Calculated properties

r2SCAN+rVV10 with HSE06 band edges gives Pm-3m BaMoO3(110) on Fd-3m Lu2Sn2O7(110) (remark: this method failed a lab check: a barrier's change between two metals on one substrate) an Ec − EF at the interface of 0.716 eV and an EF − Ev at the interface of 3.74 eV. r2SCAN+rVV10 with HSE06 band edges gives a Mg atom occupying an Al lattice site (MgAl) in Al1 Cu1 Hg2 Te4 (Pmn2_1) an ε(0/-) − Ev of 0.03 eV and an Ec − ε(0/-) of 0.98 eV. r2SCAN+rVV10 gives CuMgO2 (C2/m) a largest atom-resolved magnetic moment of 0.66 μ_B, a μ0M of 0.00 T and a FM stabilisation energy against the most favourable competing order of -8 meV per magnetic atom. MACE-MPA-0 (machine-learned potential) gives Mg2ScNi3 (P4/mmm) a lowest zone-center optical phonon frequency (negative if imaginary) of 105.3 1/cm. PBEsol gives BaCaMo2N2 (P-4m2) a ΔEf of -0.3 eV per atom. r2SCAN+U gives KNiAl2(PO4)3·2H2O (C2/c) an average K vibrational frequency ωav of 84 1/cm, an average Ni vibrational frequency ωav of 212 1/cm, an average Al vibrational frequency ωav of 452 1/cm, an average H vibrational frequency ωav of 1705 1/cm, an average P vibrational frequency ωav of 657 1/cm and an average O vibrational frequency ωav of 519 1/cm. r2SCAN gives Ge2 Ir2 Y3 (Pbcm) a germanium 4p occupation number per atom of 3.1 and a germanium 4p band centre (filled states only, Fermi level at zero) of -3.29 eV. r2SCAN+rVV10 shifted to the HSE06 gap predicts that K2 Sb1 Te4 Y1 (P2/m) has a computed onset energy in excess of the band gap Eg of 0.21 eV, an energy at which direct absorption first reaches 10 per micrometre of 2.27 eV, a direct absorption coefficient at 589 nm of 1.8 per μm and a photovoltaic efficiency limit of a 0.5 μm film from direct optical transitions of 21.4 %. r2SCAN with HSE06 band edges predicts that a H interstitial defect (H_i) in Ba2 O6 Sr1 Te1 (R-3) has an ε(+/-) − Ev of 3.96 eV and an Ec − ε(+/-) of 1.32 eV. r2SCAN+U+rVV10 predicts that Cs3 Fe1 I5 (Cmmm) has a bulk modulus of 11 GPa. r2SCAN+rVV10 gives C16H14OS (Pc) an n-type DOS effective mass of 8.2 m_0, an effective conduction band density of states (300 K) of 5.9e+20 cm⁻³, an energy offset of the second conduction band from the first of 0.00 eV, a hole mass of 9.7 m_0, a mdh* of 11 m_0 and a valence band effective density of states Nv at room temperature of 8.6e+20 cm⁻³. r2SCAN shifted to the HSE06 gap predicts that Mg3 Mo1 N4 (Pmn2_1) has a RI at 589 nm (along a) of 2.37, a refractive index along the b axis at 589 nm of 2.36 and a nc(589 nm) of 2.39.